First-principles data

Ir5CrSc6 [Immm, #71] / DFT (PBEsol) / total magnetic moment per atom 0.2 μB per atom
MnKP3O9 [R3, #146] / r²SCAN+U / volume 16 Å3/atom
Cu2Ga2TeS3 [C2], V on Cu's site / r²SCAN with HSE06 band edges / zero-phonon energy for hole capture at a centre of charge -1 1.19 eV / structural relaxation energy after a defect of charge -1 captures a hole 0.29 eV / average phonon energy ⟨ħω⟩ for hole trapping at a defect of charge -1 25 meV / classical barrier for nonradiative hole capture in charge state -1 0.70 eV / photoluminescence peak energy for radiative recombination of a valence-band hole with the defect in charge state -1 0.90 eV / full width at half maximum of the emission band at room temperature for hole capture at charge -1 0.30 eV
RhV6Ge [Pm-3, #200] / DFT (r2SCAN) / volume 13 Å3/atom
Ca4Sb2S [I-42d, #122] / DFT (r2SCAN) / ordinary index of refraction n_o (E ⊥ c) 2.821 / n (E ∥ c) 2.886
Nb2WMn [P4/mmm] / DFT (r2SCAN) / Nb 4d partial density of states at the Fermi level per eV per Nb atom 0.42 / W 5d partial density of states at the Fermi level per eV per W atom 0.34 / Mn 3d partial density of states at the Fermi level per eV per Mn atom 0.50
Sn2Ni2TiZr [Pm, #6] / hybrid DFT (HSE06) / calculated lowest direct bandgap 0.57 eV / calculated energy gap including spin-orbit interaction 0.57 eV / calculated smallest same-k valence-to-conduction gap with SOC 0.57 eV
MnRh3As4 [Pm] / DFT (r2SCAN) / d(log moment)/d(log volume) 2.09 / inverse volume compressibility 117 GPa
Pt2NiCo [P4/mmm, #123] / DFT (r2SCAN) / modulus of elasticity in shear 104 GPa / E-modulus 271 GPa
ScCuFrF6 [Imma, #74] / DFT (r2SCAN) / electric field gradient (EFG) V_zz at scandium nuclei 3.06 ×10²¹ V/m² / asymmetry parameter of the electric field gradient at Sc 0.39 / abs(C_Q) for Sc 16.3 MHz / highest nuclear quadrupole resonance frequency of scandium 3.43 MHz
(11-20) RuLaSbO6 surface [P312, #149], 7.9-Å-thick slab / DFT (r2SCAN) / surface ionisation energy 5.4 eV
NbLa2RbO6 [C2/m, #12], at a temperature of 300 K / DFT (r2SCAN) / a-axis lattice thermal conductivity 3.3 W m-1 K-1 / lattice thermal conductivity along the b axis 4.2 W m-1 K-1 / c-axis lattice thermal conductivity 2.7 W m-1 K-1
CuFr2BrCl6 [I4/mmm, #139] / r²SCAN+rVV10 / electron effective mass in the ab plane 0.31 mₑ
Ga4MgO7 [C2/c, #15], at a temperature of 600 K / DFT (r2SCAN) / median group velocity of heat-carrying phonons along the direction of lowest thermal conductivity 1.9 km s⁻¹ / median relaxation time of heat-carrying phonons along the lowest-κ direction 4.3 ps
Cu3AgF6 [C2/m, #12] / r²SCAN+U / heat of formation -1.6 eV/atom
SnZnSc [P6_3/mmc, #194] / DFT (r2SCAN) / Drude plasma frequency 2.3 eV / r.m.s. band velocity at the Fermi level 0.50 ×10⁶ m/s / density of states at the Fermi level for both spins 0.17 per eV per atom / electron-phonon coupling strength 0.12 / λ_tr 0.12 / phonon energy ħω where cumulative λ_tr(ω) reaches λ_tr/2 19 meV
tetragonal YSi2(101)/chalcopyrite AgInTe2(110) interface / r²SCAN+rVV10 / shortest interatomic distance across the interface 2.49 Å / interfacial dipole energy -0.67 eV
Cu4BiP10 [R3m] / DFT (r2SCAN) / Fermi-level density of states g(E_F) in the presence of SOC 0.22 per eV per atom
LaPuCd2As2O2 [P4mm] / DFT (r2SCAN) / total magnetic moment per atom 0.0 μB per atom
(112) RuTi3 surface [Immm, #71] / DFT (r2SCAN) / γ_surf 2.3 J m-2
rock-salt KI / rev-vdW-DF2 / lattice parameter along the a axis 7.025 Å [experiment: a = 7.066 Å (starting material, X-ray diffraction)]
Ga2MgBa [P2_1/m, #11] / DFT (r2SCAN) / reflectance at 450 nm 56 % / reflectance at 550 nm 52 % / reflectance at 633 nm 52 % / reflectance at 650 nm 52 %
Sn2In3RhSc3 [P-62m, #189] / DFT (r2SCAN) / Sc 3d partial density of states at the Fermi level per eV per Sc atom 0.65 / Rh 4d partial density of states at the Fermi level per eV per Rh atom 0.22 / In 5s partial density of states at the Fermi level per eV per In atom 0.018 / In 5p partial density of states at the Fermi level per eV per In atom 0.14 / Sn 5s partial density of states at the Fermi level per eV per Sn atom 0.012 / Sn 5p partial density of states at the Fermi level per eV per Sn atom 0.080
ZnMg30SrO32 [P4/mmm, #123] / DFT (r2SCAN) / ⟨V_Bader⟩(Sr) 13.1 Å³ / ⟨V_Bader⟩(Mg) 4.5 Å³ / ⟨V_Bader⟩(Zn) 8.4 Å³ / ⟨V_Bader⟩(O) 14.3 Å³